Q: What does MACE-MPA-0+D3(BJ) (machine-learned potential) give for orthorhombic LaLuO3?
A: The unit cell volume (20 atoms) is 286.8 Å³ and the volume per atom is 14.34 Å³.

Task: estimate the GGA-PBEsol result for Ga3AlP2Sb2 in R3m.
Answer: unit cell volume (hexagonal axes, 24 atoms) 584.0 Å³ and volume per atom 24.33 Å³

Task: estimate the GGA-PBEsol result for monoclinic Ag1 Cu3 Fr2 Rb2 Te4 in Cm, #8.
Answer: unit cell volume (24 atoms) 781.0 Å³

Task: estimate the r²SCAN result for hexagonal intermetallic NdPdSn in P-62m, #189.
Answer: unit cell volume (9 atoms) 207.5 Å³